L12 Cu₃Ag (Pm3̄m, cubic); BLYP; unit cell volume 57.44 Å³; number of atoms in the cell 4
Mg3IrO6 (R-3); revTPSS; cell volume V (hexagonal axes) 655.7 Å³; number of formula units Z 6
RbCu₂I₃ (Cmcm, orthorhombic); r2SCAN; cell volume V 833.3 Å³; number of atoms in the cell 24
GaSb; PBE+D4; cell volume V 231.6 Å³; number of formula units Z 4
LaZnAl₂Sn (I4mm, tetragonal); PET-OMAD-S (machine-learned potential); conventional cell volume (Z = 2) 213.7 Å³
TaNbNi₂ (Imma, orthorhombic); vdW-DF2; cell volume V (16 atoms) 248.5 Å³; volume per atom 15.53 Å³
In₂AlPAs₂ (Cm, monoclinic); LDA; unit cell volume 297.3 Å³; number of atoms in the cell 12
CsNdS2 (P63/mmc); PBEsol+U; unit cell volume 239.4 Å³; number of formula units Z 2; volume per atom 29.93 Å³
In₃Al₂As₅ (Imm2, orthorhombic); PBEsol; cell volume V (20 atoms) 517.7 Å³
Pd2Te (P63/mmc); r2SCAN; unit cell volume 117.1 Å³; number of atoms in the cell 6
rutile VO₂; r2SCAN; cell volume V (6 atoms) 58.33 Å³
Sb₄O₇ (P1̄, triclinic); r2SCAN; unit cell volume 323.8 Å³; number of atoms in the cell 22